Computed values

At the r2SCAN+SOC level, ScAuSi (P6̄m2, No. 187) (remark: The undoped crystal's own electrons and holes change the coefficient by 10 μV/K or more up to 10²⁰ per cm³ at 300 K, up to 10²⁰ at 600 K and up to 10²⁰ at 900 K, and the second set's often at heavier doping and lower temperature too. Those values, of which some even have their sign reversed, hang on the overlap, and on giving electrons and holes the same relaxation time. r2SCAN can close a real gap. HSE06 gives these bands no gap) shows an a-axis electrical conductivity per relaxation time σ/τ of the undoped material at 300 K of 49 ×10¹⁸ per Ω m s, an a-axis electrical conductivity per relaxation time σ/τ of the undoped material at 600 K of 54 ×10¹⁸ per Ω m s, an a-axis electrical conductivity per relaxation time σ/τ of the undoped material at 900 K of 62 ×10¹⁸ per Ω m s, an undoped electrical conductivity over relaxation time along the c axis at 300 K of 29 ×10¹⁸ per Ω m s, an undoped electrical conductivity over relaxation time along the c axis at 600 K of 27 ×10¹⁸ per Ω m s and an undoped electrical conductivity over relaxation time along the c axis at 900 K of 28 ×10¹⁸ per Ω m s.